{"compound": "DyLi₃Sb₂", "space_group": "P-3m1", "method": "GGA-PBEsol", "mean linear thermal expansion coefficient at 300 K (full QHA, PBEsol) [10⁻⁶/K]": 21.8, "adiabatic dT/dP at T = 300 K (DFT-PBEsol) [K/GPa]": 9.7}
{"compound": "AlZrNi₂", "space_group": "Fm-3m", "method": "PBEsol, fully quasi-harmonic", "mean linear thermal expansion coefficient at 300 K (full QHA, PBEsol) [10⁻⁶/K]": 12.4}
{"compound": "Zn₂Ir₅GeB₂", "space_group": "P4/mbm", "method": "GGA-PBEsol", "mean linear thermal expansion coefficient at 300 K (full QHA, PBEsol) [10⁻⁶/K]": 9.8, "fraction of the positive thermal expansion canceled by negative-Grüneisen modes at 300 K (PBEsol) [%]": 0.0}
{"compound": "Ga₅Ni₇Nb₂", "space_group": "P-3m1", "method": "GGA-PBEsol", "mean linear thermal expansion coefficient at 300 K (full QHA, PBEsol) [10⁻⁶/K]": 14.5, "fraction of the positive thermal expansion canceled by negative-Grüneisen modes at 300 K (PBEsol) [%]": 0.0, "PBEsol product Bα_L² of the 0 K bulk modulus and the squared mean linear expansivity at 300 K [J/(m³ K²)]": 31.4}
{"compound": "La₄Si₃", "space_group": "I-43d", "method": "GGA-PBEsol", "mean linear thermal expansion coefficient at 300 K (full QHA, PBEsol) [10⁻⁶/K]": 10.0, "fraction of the positive thermal expansion canceled by negative-Grüneisen modes at 300 K (PBEsol) [%]": 0.0}
{"compound": "RhY₂B₆", "space_group": "Pmma", "method": "GGA-PBEsol", "mean linear thermal expansion coefficient at 300 K (full QHA, PBEsol) [10⁻⁶/K]": 7.3, "fraction of the positive thermal expansion canceled by negative-Grüneisen modes at 300 K (PBEsol) [%]": 0.0}
{"compound": "alpha-RuP₄", "space_group": "P2₁/c", "method": "PBEsol, fully quasi-harmonic", "mean linear thermal expansion coefficient at 300 K (full QHA, PBEsol) [10⁻⁶/K]": 5.4}
{"compound": "InHo₂Li", "space_group": "Fm-3m", "method": "PBEsol, fully quasi-harmonic", "mean linear thermal expansion coefficient at 300 K (full QHA, PBEsol) [10⁻⁶/K]": 11.9}
{"compound": "LaI", "space_group": "P63/mmc", "method": "PBEsol, fully quasi-harmonic", "mean linear thermal expansion coefficient at 300 K (full QHA, PBEsol) [10⁻⁶/K]": 16.7}
{"compound": "Zr₅Sb₄", "space_group": "P6₃/mcm", "method": "GGA-PBEsol", "mean linear thermal expansion coefficient at 300 K (full QHA, PBEsol) [10⁻⁶/K]": 10.9, "fraction of the positive thermal expansion canceled by negative-Grüneisen modes at 300 K (PBEsol) [%]": 0.0}
{"compound": "Li₅Te₂Br", "space_group": "P3m1", "method": "GGA-PBEsol", "mean linear thermal expansion coefficient at 300 K (full QHA, PBEsol) [10⁻⁶/K]": 29.8, "fraction of the positive thermal expansion canceled by negative-Grüneisen modes at 300 K (PBEsol) [%]": 4}
{"compound": "α-ZrSi", "space_group": "Pnma", "method": "PBEsol, fully quasi-harmonic", "mean linear thermal expansion coefficient at 300 K (full QHA, PBEsol) [10⁻⁶/K]": 7.4, "measured": "ZrSi (phase not stated): linear thermal expansion coefficient 8.3 10⁻⁶/K"}
{"compound": "CsCuS", "space_group": "Cmcm", "method": "GGA-PBEsol", "mean linear thermal expansion coefficient at 300 K (full QHA, PBEsol) [10⁻⁶/K]": 35.4, "fraction of the positive thermal expansion canceled by negative-Grüneisen modes at 300 K (PBEsol) [%]": 0.0}
{"compound": "ZrNb", "space_group": "P4/mmm", "method": "PBEsol, fully quasi-harmonic", "mean linear thermal expansion coefficient at 300 K (full QHA, PBEsol) [10⁻⁶/K]": 5.6}
{"compound": "AuYb", "space_group": "Pm-3m", "method": "GGA-PBEsol", "mean linear thermal expansion coefficient at 300 K (full QHA, PBEsol) [10⁻⁶/K]": 18.1, "fraction of the positive thermal expansion canceled by negative-Grüneisen modes at 300 K (PBEsol) [%]": 1}
{"compound": "RhCd", "space_group": "Pm-3m", "method": "PBEsol, fully quasi-harmonic", "mean linear thermal expansion coefficient at 300 K (full QHA, PBEsol) [10⁻⁶/K]": 13.1}
{"compound": "Cu₄KSe₄", "space_group": "Cmmm", "method": "PBEsol, fully quasi-harmonic", "mean linear thermal expansion coefficient at 300 K (full QHA, PBEsol) [10⁻⁶/K]": 30.6}
{"compound": "PtS-type PtO", "method": "PBEsol, fully quasi-harmonic", "mean linear thermal expansion coefficient at 300 K (full QHA, PBEsol) [10⁻⁶/K]": 5.3}
{"compound": "tetragonal LaC2", "space_group": "I4/mmm", "method": "PBEsol, fully quasi-harmonic", "mean linear thermal expansion coefficient at 300 K (full QHA, PBEsol) [10⁻⁶/K]": 9.7}
{"compound": "Tc₂TiPa", "space_group": "Fm-3m", "method": "PBEsol, fully quasi-harmonic", "mean linear thermal expansion coefficient at 300 K (full QHA, PBEsol) [10⁻⁶/K]": 7.6}
{"compound": "Zr₃Hf₂Si₅", "space_group": "Cmcm", "method": "GGA-PBEsol", "mean linear thermal expansion coefficient at 300 K (full QHA, PBEsol) [10⁻⁶/K]": 7.6, "fraction of the positive thermal expansion canceled by negative-Grüneisen modes at 300 K (PBEsol) [%]": 0.0}
{"compound": "Ti2CP", "space_group": "P63/mmc", "method": "PBEsol, fully quasi-harmonic", "mean linear thermal expansion coefficient at 300 K (full QHA, PBEsol) [10⁻⁶/K]": 7.0}
{"compound": "SrMgTl2", "space_group": "Fm-3m", "method": "GGA-PBEsol", "mean linear thermal expansion coefficient at 300 K (full QHA, PBEsol) [10⁻⁶/K]": 28.5, "fraction of the positive thermal expansion canceled by negative-Grüneisen modes at 300 K (PBEsol) [%]": 0.0}
{"compound": "CoScC₂", "space_group": "Amm2", "method": "GGA-PBEsol", "mean linear thermal expansion coefficient at 300 K (full QHA, PBEsol) [10⁻⁶/K]": 7.7, "proportion of the positive thermal expansion contribution cancelled by negative-Grüneisen phonons at 300 K in PBEsol [%]": 7}
{"compound": "MnP-type PdGe", "space_group": "Pnma", "method": "PBEsol, fully quasi-harmonic", "mean linear thermal expansion coefficient at 300 K (full QHA, PBEsol) [10⁻⁶/K]": 12.8}
{"compound": "La₇Ge₂As₅", "space_group": "Cmmm", "method": "GGA-PBEsol", "mean linear thermal expansion coefficient at 300 K (full QHA, PBEsol) [10⁻⁶/K]": 10.3, "fraction of the positive thermal expansion canceled by negative-Grüneisen modes at 300 K (PBEsol) [%]": 0.0, "mismatch in average coefficient of linear thermal expansion (CLTE) between 300 and 1000 K against a reference of 8 × 10⁻⁶/K (PBEsol) [10⁻⁶/K]": 2.1}
{"compound": "Cd₂Au₄Ba", "space_group": "I4/mmm", "method": "GGA-PBEsol", "mean linear thermal expansion coefficient at 300 K (full QHA, PBEsol) [10⁻⁶/K]": 26.6, "fraction of the positive thermal expansion canceled by negative-Grüneisen modes at 300 K (PBEsol) [%]": 0.0, "mismatch of mean α_L(300 K) with 21 × 10⁻⁶ K⁻¹ (DFT-PBEsol) [10⁻⁶/K]": 0.3}
{"compound": "AlSiS₄", "space_group": "C2/m", "method": "PBEsol, fully quasi-harmonic", "mean linear thermal expansion coefficient at 300 K (full QHA, PBEsol) [10⁻⁶/K]": 6.6}
{"compound": "Tl₆Tm", "space_group": "Fm-3m", "method": "GGA-PBEsol", "mean linear thermal expansion coefficient at 300 K (full QHA, PBEsol) [10⁻⁶/K]": 23.2, "fraction of the positive thermal expansion canceled by negative-Grüneisen modes at 300 K (PBEsol) [%]": 5, "adiabatic dT/dP at T = 300 K (DFT-PBEsol) [K/GPa]": 12.1}
{"compound": "Hg₂Au₅MgPr₂", "space_group": "R-3m", "method": "GGA-PBEsol", "mean linear thermal expansion coefficient at 300 K (full QHA, PBEsol) [10⁻⁶/K]": 23.6, "fraction of the positive thermal expansion canceled by negative-Grüneisen modes at 300 K (PBEsol) [%]": 0.0, "mismatch of mean α_L(300 K) with 21 × 10⁻⁶ K⁻¹ (DFT-PBEsol) [10⁻⁶/K]": 2.4}
{"compound": "Mo5GaGe2", "space_group": "I4/mcm", "method": "GGA-PBEsol", "mean linear thermal expansion coefficient at 300 K (full QHA, PBEsol) [10⁻⁶/K]": 7.8, "fraction of the positive thermal expansion canceled by negative-Grüneisen modes at 300 K (PBEsol) [%]": 0.0}
{"compound": "La3Th5P8", "space_group": "C2/m", "method": "GGA-PBEsol", "mean linear thermal expansion coefficient at 300 K (full QHA, PBEsol) [10⁻⁶/K]": 6.9, "fraction of the positive thermal expansion canceled by negative-Grüneisen modes at 300 K (PBEsol) [%]": 1}